Al2O3, Cl migration by the vacancy mechanism, θ-phase, on O's site, paired with a vacancy of O, charge +3 by r²SCAN (remark: this method missed its lab check) → migration barrier (along [0 1 0]) 2.41 eV
gallium monophosphide, Si_i migration, zinc-blende, q=+2 by HSE → migration barrier (in all three dimensions) 1.03 eV
aeschynite-type calcium metatantalate, V_Ca migration, ion charge: 2, path: the easiest by HSE06 on a learned potential's paths → migration barrier 3.04 eV
InGaZnO4, N migration by the interstitial mechanism, ordered crystalline, charge -1 by HSE (remark: this method missed its lab check) → migration barrier (along [0 1 0]) 1.32 eV
Sr6ScCr(BO3)6 in R-3, V_Sr migration, ion charge: 2, path: the easiest by HSE06 on a learned potential's paths → migration barrier 1.69 eV
La2O3 in P-3m1, K migration by the interstitial mechanism, hexagonal, charge +1 by HSE → migration barrier (within the (0 0 1) plane) 0.99 eV
yttrium aluminium garnet in Ia-3d, Na_i migration, garnet, q=+1 by HSE → migration barrier (along [1 -1 1]) 0.45 eV
InGaAs2, O_i migration, ordered zinc-blende, q=0 by CCSD(T) embedded in RPA+ (remark: The program warned of gap_may_close; The region's orbitals weren't clearly set apart from the rest in both structures, so the two regions may not be alike) → migration barrier (within the (0 0 1) plane) 1.54 eV